First-principles data

Task: estimate the the study of a defect (r2SCAN, against HSE06's band edges) result for Si-site Pd in 2H-silicon carbide.
Answer: E$_{f}$(defect) at E$_{F}$ = (E$_{V}$ + E$_{C}$)/2 for the most favorable chemical potentials 5.77 eV